Simulation summary

DFT (r2SCAN) run on hexagonal B8 Ir6 Ta7 in P6/m, #175 (remark: has imaginary modes) finished: most negative phonon frequency = -110 1/cm, ω_max = 715 1/cm
r2SCAN+U run on trigonal Ba3 Mn2 O9 W1 in P-3m1, #164 (remark: has imaginary modes) finished: most negative phonon frequency = -125 1/cm
DFT (r2SCAN) run on Ba2Ru3O10 in C2/m (remark: has imaginary modes) finished: most negative phonon frequency = -70 1/cm
DFT (r2SCAN) run on monoclinic Ge1 Li1 O5 Sb1 in C2/c, #15 (remark: has imaginary modes) finished: most negative phonon frequency = -103 1/cm, ω_max = 913 1/cm, highest Γ-point LO phonon wavenumber = 913 1/cm
DFT (r2SCAN) run on YVO4 in Cmcm (remark: has imaginary modes) finished: most negative phonon frequency = -27 1/cm, ω_max = 989 1/cm, highest Γ-point LO phonon wavenumber = 989 1/cm
DFT (r2SCAN) run on monoclinic Ag1 F5 Pd2 in C2/m, #12 (remark: has imaginary modes) finished: most negative phonon frequency = -51 1/cm, ω_max = 550 1/cm, highest Γ-point LO phonon wavenumber = 548 1/cm
DFT (r2SCAN) run on SrYCuSeS2 in Cmcm (remark: has imaginary modes) finished: most negative phonon frequency = -30 1/cm, ω_max = 305 1/cm, highest Γ-point LO phonon wavenumber = 305 1/cm
DFT (r2SCAN) run on tetragonal Ba1 Bi1 Ca1 La1 O6 in P4_2/nnm, #134 (remark: has imaginary modes) finished: most negative phonon frequency = -113 1/cm, ω_max = 640 1/cm
DFT (r2SCAN) run on monoclinic Ge1 La1 O5 Sc1 in C2/c, #15 (remark: has imaginary modes) finished: most negative phonon frequency = -25 1/cm, ω_max = 806 1/cm, highest Γ-point LO phonon wavenumber = 794 1/cm
r2SCAN+rVV10 run on monoclinic F1 In1 Te1 in P2_1/m, #11 (remark: has imaginary modes) finished: most negative phonon frequency = -60 1/cm, ω_max = 466 1/cm, highest Γ-point LO phonon wavenumber = 466 1/cm
DFT (r2SCAN) run on monoclinic Ir1 O5 Sr1 Zn1 in C2/c, #15 (remark: has imaginary modes) finished: most negative phonon frequency = -29 1/cm, ω_max = 798 1/cm
r2SCAN+U run on tetragonal Cr1 In1 O6 Ta1 in P4_2nm, #102 (remark: has imaginary modes) finished: most negative phonon frequency = -30 1/cm, ω_max = 824 1/cm